First-principles data

CaIrO3 (space group Cmcm) was studied in r²SCAN+rVV10, where its ΔEf equals -1.95 eV per atom.
Within r²SCAN+rVV10, C16H16BLiO20 (space group I-4) is found to have a principal EFG component Vzz at the Li site of 0.009 ×10²¹ V/m², an EFG asymmetry (Li) of 0.00, a magnitude of CQ(Li) of 0.0085 MHz, a highest pure quadrupole resonance frequency of lithium of 0.0042 MHz, a principal EFG component Vzz at the B site of -0.48 ×10²¹ V/m² and an EFG asymmetry (B) of 0.00.
Within DFT-r2SCAN, Sn2Ni2Ca (space group I4/mmm) is found to have a ΔEf of -0.36 eV per atom.
Within DFT-PBEsol, CuZrGe (space group P4/nmm) is found to have a V/N of 15.9 Å^3/atom.